Simulation summary

formula; space group; functional; remark; result
orthorhombic Mg₃Au; Pmmn, #59; r2SCAN; -; conventional cell volume (8 atoms) 151.0 Å³
orthorhombic Pt₂GeSi; Pmc2₁, #26; PET-MAD-S 1.6 (machine-learned potential); -; "volume of the unit cell 126.5 Å³; number of formula units Z 2"
Hg3Bi2; P-3m1; PBE; -; "unit cell volume 171.4 Å³; number of atoms in the cell 5"
monoclinic NaB₃O₅ (sodium triborate); P2₁/c, #14; vdW-DF-cx; -; "cell volume (Z = 12) 1210 Å³; volume per atom 11.20 Å³"
rhombohedral MgZrSe₃; R-3, #148; r²SCAN+rVV10; -; "unit cell volume (hexagonal axes) 719.1 Å³; number of atoms in the cell 30"
monoclinic Be₂VN₃; Cc, #9; r2SCAN; -; "unit cell volume 206.6 Å³; number of formula units Z 4"
orthorhombic Mg₂HgZnTe₂S₂; Fmm2, #42; PBEsol+U; -; "cell volume V 856.9 Å³; number of formula units Z 4"
tetragonal VWCo₂Sb₂; P-4m2, #115; r2SCAN; -; "conventional cell volume 100.9 Å³; number of formula units Z 1"
rhombohedral Cs₄Ni₃ZnF₁₂; R-3m, #166; PBE+U; -; unit-cell volume (hexagonal axes, 60 atoms) 991.8 Å³
tetragonal FeRhTeO₆; P4₂nm, #102; r²SCAN+U; -; "volume of the unit cell 195.7 Å³; number of formula units Z 2; volume per atom 10.87 Å³"
tetragonal KHg₄Bi₃; P4/mmm, #123; PET-OMat-S (machine-learned potential); -; "unit cell volume 273.0 Å³; number of formula units Z 1; volume per atom 34.13 Å³"
orthorhombic BiPb₂TaO₆; Pmm2, #25; PBE; -; "volume of the conventional unit cell 176.7 Å³; number of atoms in the cell 10"
orthorhombic Zr₅Cr₅P₅H₃; Pmmn, #59; r2SCAN; -; unit cell volume (Z = 2) 478.8 Å³
rhombohedral CoAlF₆; R-3, #148; PET-OMat-S (machine-learned potential); -; conventional cell volume (hexagonal axes, Z = 3) 286.3 Å³
trigonal GaAlAs₂; P3m1, #156; PBE+D3(BJ); -; unit cell volume (4 atoms) 91.36 Å³
hexagonal Ag₃B; P6₃22, #182; SCAN; -; "unit cell volume 121.3 Å³; number of formula units Z 2"
rhombohedral ZrTiC; R3m, #160; r2SCAN; -; unit cell volume (hexagonal axes, Z = 3) 136.5 Å³
wurtsalt ZnZrN₂; -; SCAN; -; "volume of the unit cell (4 atoms) 48.96 Å³; volume per atom 12.24 Å³"
orthorhombic In₂RhS₄; Imma, #74; r2SCAN; -; cell volume V (28 atoms) 596.4 Å³
trigonal PbSiP₂; P3m1, #156; rev-vdW-DF2; -; "conventional cell volume 104.8 Å³; number of formula units Z 1; volume per atom 26.19 Å³"
tetragonal BaSnCl₄; P4/mmm, #123; HSE06; -; cell volume V (6 atoms) 181.0 Å³
tetragonal TiTaC₂; P4/mmm, #123; r2SCAN; -; conventional cell volume (Z = 1) 42.62 Å³
tetragonal Sr₂MnO₃F; P4/nmm, #129; r²SCAN+U; -; "volume of the unit cell (Z = 2) 192.9 Å³; volume per atom 13.78 Å³"
rhombohedral ZnGeSe₃; R-3, #148; r2SCAN; -; conventional cell volume (hexagonal axes, Z = 6) 701.7 Å³
orthorhombic Sr₃Sb₂ (tristrontium diantimonide); Pnma, #62; r²SCAN+rVV10; -; unit cell volume (Z = 4) 748.8 Å³
rhombohedral CuAl₃; R-3m, #166; EAM (force field); -; "cell volume V (hexagonal axes) 172.5 Å³; number of atoms in the cell 12"
trigonal NaAg₂TlSe₂; P-3m1, #164; HSE06; -; "volume of the unit cell 149.9 Å³; number of formula units Z 1"
hexagonal Sc₂MnSiN₄; P-6m2, #187; PET-OMat-S (machine-learned potential); -; unit cell volume (8 atoms) 92.80 Å³
cubic Sr₂AlVO₆; Fm-3m, #225; SCAN0; -; "unit-cell volume (40 atoms) 427.6 Å³; volume per atom 10.69 Å³"
monoclinic CaCo₄O₅; C2/c, #15; r²SCAN+U; -; unit cell volume (40 atoms) 518.8 Å³
orthorhombic Co₂Ir; Pnma, #62; PBE; -; "cell volume (Z = 4) 145.9 Å³; volume per atom 12.16 Å³"
tetragonal KCrF₂Cl₂; P4/mmm, #123; MACE-MPA-0 (machine-learned potential); not the ground state; "unit cell volume 129.5 Å³; number of atoms in the cell 6"